First-principles data

## cubic perovskite cesium magnesium chloride (Pm-3m, cubic)
r2SCAN+rVV10 results
net moment: 0.00 μB/formula unit

## Al2SnSb2 (Pnma, orthorhombic)
HSE06+D3 results
magnetic moment per formula unit: 0.00 μB

## Co2Ga3 (I4/mmm, tetragonal)
r2SCAN results
remark: the magnetic order is undecided
magnetic moment per formula unit: 1.59 μB

## Y2Sc6Zr (P-62m, hexagonal)
r2SCAN results
total magnetic moment: 0.04 μB per formula unit

## lithium dimolybdate (Li2Mo2O7) (C2/m, monoclinic)
r2SCAN results
magnetic moment per formula unit: 0.00 μB

## CoPtNiGa (P4/nmm, tetragonal)
PBEsol+SOC results
remark: another spin order may be lower
total magnetic moment: 1.68 μB/formula unit

## MnCd7SeTe7 (Pmm2, orthorhombic)
HSE06 results
remark: another spin order may be lower
total magnetic moment per formula unit: 5.00 μB

## BaVO3 (Pm-3m)
r2SCAN results
net moment: 1.0 μB per formula unit

## CuHgPuO5 (C2/c, monoclinic)
r2SCAN+U results
net magnetic moment per formula unit: 1.00 μB

## KNiMnOF5 (Imm2, orthorhombic)
r2SCAN+U results
net moment: 5.00 μB per formula unit

## W3MoC4 (P6_3/mmc, hexagonal)
r2SCAN results
magnetic moment: 0.00 μB/formula unit

## Ba3FeS5 (P-6, hexagonal)
r2SCAN+rVV10 results
net moment per formula unit: 0.00 μB

## Gd2S3-type Y2O3 (Pnma)
r2SCAN results
total magnetic moment: 0.00 μB per formula unit

## HfRhSn (F-43m, cubic)
r2SCAN results
net magnetic moment: 0.00 μB/formula unit

## filled skutterudite CaFe4Sb12
rev-vdW-DF2 results
net moment per formula unit: 1.95 μB

## Y4BiO4Cl (C2/m, monoclinic)
r2SCAN+rVV10 results
magnetic moment per formula unit: 0.00 μB